## Ti3W2 in R-3m
EAM (force field) results
volume: 17.0 Å³/atom

## film of ReB2 on F-terminated diamond(111)
r2SCAN with HSE06 band edges results
remark: this method failed its lab check
electron barrier: 0.74 eV
hole barrier: 4.55 eV